formula, symmetry, theory, result
MgAg2GeTe4, #40, r²SCAN, unit cell volume 1021 Å³; number of atoms in the cell 32
ordered Mg0.5Zn0.5HfN2, #160, r²SCAN, unit cell volume (hexagonal axes) 280.8 Å³; number of atoms in the cell 24; volume per atom 11.70 Å³
ordered Ca3Sn0.5Si0.5O, #225, PET-OMat-S (machine-learned potential), unit cell volume 878.2 Å³; number of atoms in the cell 40
Sb, #229, MS2, unit cell volume 50.84 Å³; number of atoms in the cell 2
intermetallic MgCu5, #189, GGA-PBEsol, unit cell volume 74.36 Å³; number of atoms in the cell 6
LaAlPAs, #160, r²SCAN, "unit cell volume (hexagonal axes, Z = 6) 697.0 Å³; volume per atom 29.04 Å³"
yttrium aluminum nitride YAl3N4, #121, r²SCAN, unit cell volume 192.8 Å³; number of formula units Z 2; volume per atom 12.05 Å³
RbCdSbS3, #11, r²SCAN+rVV10, unit cell volume (12 atoms) 356.0 Å³